First-principles data

## YNi₂(111)/YH₂(111)
r2SCAN+rVV10 results
interfacial work of separation: 1.83 J/m²
shortest film–substrate distance: 1.60 Å
ΔΦ (YNi₂ relative to YH₂): 0.86 eV

## I41/amd GdVO4(110) on P63mc ZnO(10-10)
r2SCAN+rVV10 results
interfacial work of separation: 0.856 J/m²
shortest film–substrate distance: 1.98 Å
interfacial dipole energy: 0.0468 eV

## Pm-3m ScAl3(111) on I4/mmm Ba2HfS4(001)
r2SCAN+rVV10 results
remark: this method failed a lab check: work of separation
interfacial work of separation: 0.89 J/m²

## V₃B₄(110)/Cr₂AlC(10-10)
r2SCAN+rVV10 results
interfacial work of separation: 3.00 J/m²
shortest film–substrate distance: 2.05 Å
ΔΦ (V₃B₄ relative to Cr₂AlC): 0.328 eV

## perovskite CaSnO₃(010)/tetragonal ZrO₂(001)
r2SCAN+rVV10 results
interfacial work of separation: 1.77 J/m²
shortest film–substrate distance: 2.00 Å
interfacial dipole energy: -1.07 eV

## Fm-3m Pd(110) on Fddd Sc2Se3(001)
r2SCAN+rVV10 results
remark: this method failed a lab check: work of separation
interfacial work of separation: 2.11 J/m²

## Ba₃P₄(110)/GaSb(100)
r2SCAN+rVV10 results
interfacial work of separation: 0.910 J/m²
shortest film–substrate distance: 2.26 Å
interfacial dipole energy: -1.97 eV

## GaP(110)/LiB₃O₅(100)
r2SCAN+rVV10 results
interfacial work of separation: 0.90 J/m²
shortest film–substrate distance: 1.89 Å
interfacial dipole energy: 1.01 eV

## LaInO₃(100) (orthorhombic perovskite type) with a Pb(111) overlayer
r2SCAN+rVV10 results
remark: this method failed a lab check: a work of adhesion's change between two substrates
interfacial work of separation: 0.750 J/m²
adhesion energy Wad (capped at twice the metal's surface energy): 0.746 J/m²
Young–Dupré contact angle: 53.0 degrees

## HfIr₃(110)/cubic La₂O₃(110)
r2SCAN+rVV10 results
remark: this method failed a lab check: work of separation
interfacial work of separation: 2.24 J/m²

## Au(110)/Cu₂ZnSiTe₄(110), lattice match 3
r2SCAN+rVV10 results
remark: this method failed a lab check: work of separation
interfacial work of separation: 1.38 J/m²

## P(010)/orthorhombic CsPbBr₃(010)
r2SCAN+rVV10 results
interfacial work of separation: 0.300 J/m²
shortest film–substrate distance: 3.35 Å
interfacial dipole energy: -0.439 eV

## Ta₂GaC(0001)/Sr₂Ge(100)
r2SCAN+rVV10 results
remark: this method failed a lab check: work of separation
interfacial work of separation: 1.51 J/m²

## Pnma LaFeO3(100) on Pm-3m SrTiO3(110)
r2SCAN+rVV10 results
interfacial work of separation: 2.90 J/m²
shortest film–substrate distance: 1.91 Å
interfacial dipole energy: 0.13 eV

## Al(110)/IrP₃(110), lattice match 2
r2SCAN+rVV10 results
remark: this method failed a lab check: work of separation
interfacial work of separation: 2.64 J/m²

## Te₂O₅(001)/CaMg₂Sb₂(0001)
r2SCAN+rVV10 results
interfacial work of separation: 0.836 J/m²
shortest film–substrate distance: 1.94 Å
interfacial dipole energy: 1.09 eV

## Cu₂GeTe₃(010)/La₂Pd₂O₅(100)
r2SCAN+rVV10 results
remark: this method failed a lab check: work of separation
interfacial work of separation: 0.788 J/m²

## TlBr(110)/MoSe₂(0001), lattice match 2
r2SCAN+rVV10 results
interfacial work of separation: 0.312 J/m²
shortest film–substrate distance: 3.49 Å
interfacial dipole energy: 0.0454 eV

## Ca₄Bi₂O(001)/K₂S₃(010)
r2SCAN+rVV10 results
interfacial work of separation: 0.63 J/m²
shortest film–substrate distance: 2.69 Å
interfacial dipole energy: -0.03 eV

## TiGa₃(001)/tetragonal YSi₂(001)
r2SCAN+rVV10 results
interfacial work of separation: 2.36 J/m²
shortest film–substrate distance: 2.39 Å
ΔΦ (TiGa₃ relative to YSi₂): -0.16 eV

## Fm-3m Ag(100) on Pmn21 Te2SO7(010)
r2SCAN+rVV10 results
remark: this method failed a lab check: work of separation
interfacial work of separation: 0.198 J/m²

## SnTe(110)/rhombohedral BaTiO₃(11-20)
r2SCAN+rVV10 results
interfacial work of separation: 0.50 J/m²
shortest film–substrate distance: 2.15 Å
interfacial dipole energy: 0.83 eV

## Ti(0001)/LaRu₂(111)
r2SCAN+rVV10 results
interfacial work of separation: 3.25 J/m²
shortest film–substrate distance: 2.26 Å
ΔΦ (Ti relative to LaRu₂): 1.75 eV

## Ta(110)/Ni₂Si(101)
r2SCAN+rVV10 results
interfacial work of separation: 4.94 J/m²
shortest film–substrate distance: 2.38 Å
ΔΦ (Ta relative to Ni₂Si): -0.0635 eV

## P63mc Ru7B3(0001) on P63/mmc BN(0001)
r2SCAN+rVV10 results
remark: this method failed a lab check: work of separation
interfacial work of separation: 1.02 J/m²

## K₂Te(110)/CdTe(110)
r2SCAN+rVV10 results
interfacial work of separation: 0.42 J/m²
shortest film–substrate distance: 2.83 Å
interfacial dipole energy: -1.48 eV

## Pm-3m PdCu3(111) on P63/mmc MoSe2(0001)
r2SCAN+rVV10 results
remark: this method failed a lab check: work of separation
interfacial work of separation: 1.01 J/m²

## Rb₃AuO(110)/InAs(110)
r2SCAN+rVV10 results
interfacial work of separation: 0.31 J/m²
shortest film–substrate distance: 3.47 Å
interfacial dipole energy: -2.65 eV

## HfS₂(0001)/Li₂Se(111)
r2SCAN+rVV10 results
interfacial work of separation: 0.282 J/m²
shortest film–substrate distance: 2.83 Å
interfacial dipole energy: 0.594 eV

## CdZnTe₂(100) [zincblende (110)]/WSe₂(0001)
r2SCAN+rVV10 results
interfacial work of separation: 0.216 J/m²
shortest film–substrate distance: 3.50 Å
interfacial dipole energy: 0.0278 eV

## R-3m Sb(0001) on Cmce Ga(100)
r2SCAN+rVV10 results
interfacial work of separation: 0.63 J/m²
shortest film–substrate distance: 2.96 Å
ΔΦ (Sb relative to Ga): 0.02 eV

## Ta₂Ni(110)/CaAgP(10-10)
r2SCAN+rVV10 results
remark: this method failed a lab check: work of separation
interfacial work of separation: 3.27 J/m²